Formula & Space group & System & Functional & Result \\
\hline
strontium hafnium sulfide (SrHfS3) & R-3, no. 148 & (10-17) face & r²SCAN & surface formation energy 0.54 J/m2 \\
WNb2S4Se2 & P3m1, no. 156 & - & BEEF-vdW & E_f -0.89 eV/atom \\
Y3RhIr2 & Cmmm, no. 65 & - & r²SCAN & C11 189 GPa; C12 86.9 GPa; C22 186 GPa \\
SmDyNCl3 & C2/m, no. 12 & - & r²SCAN+rVV10 & chlorine 3p occupation number per atom 5.4; DOS-weighted average of E − E_VBM over occupied Cl 3p states -3.48 eV \\
BeZnSi2As4 & I-4 & electrons & r²SCAN + SOC & Seebeck coefficient S at T = 900 K and doping concentration 1e+18 cm⁻³ -659 μV/K; Seebeck coefficient S at T = 900 K and doping concentration 1e+19 cm⁻³ -463 μV/K; Seebeck coefficient S at T = 900 K and doping concentration 1e+20 cm⁻³ -270 μV/K; Seebeck coefficient S at T = 900 K and doping concentration 1e+21 cm⁻³ -117 μV/K \\
AgNiIn2 & P-6m2, no. 187 & - & HSE & E_f 0.02 eV/atom \\
C25H20Cl4O8S4Si & I-4, no. 82 & - & r²SCAN+rVV10 & convex hull distance ΔE_hull 398 meV/atom; atomization energy per atom 4.78 eV/atom; theoretical density 1.68 g/cm^3 \\
HgPt2Se2S2 & P2/m, no. 10 & - & r²SCAN+rVV10 & bulk modulus K 50 GPa \\
CaPd2F11 & I4/mcm, no. 140 & - & r²SCAN & net magnetization 0.059 T; electron spin polarisation at εF -94 % \\
C8H8Cl4N4Pt & Cmce, no. 64 & - & r²SCAN+rVV10 & platinum 5d occupation number per atom 8.0; DOS-weighted average of E − E_VBM over occupied Pt 5d states -3.57 eV; carbon 2p occupation number per atom 2.8; DOS-weighted average of E − E_VBM over occupied C 2p states -5.21 eV; nitrogen 2p occupation number per atom 3.5; DOS-weighted average of E − E_VBM over occupied N 2p states -4.72 eV \\
Hf2FeAu & P4/mmm, no. 123 & - & r²SCAN + SOC & Fe orbital moment for magnetization along the c axis 0.056 μB; Fe orbital moment for magnetization along the a axis 0.048 μB \\
C8H16N4S2 & P-1 & - & r²SCAN+rVV10 & volume 9.1 A^3/atom \\